First-principles data

Within r2SCAN+rVV10, ordered CaTe0.75S0.25 (P4/mmm, #123) is found to have a conventional cell volume (8 atoms) of 238.6 Å³.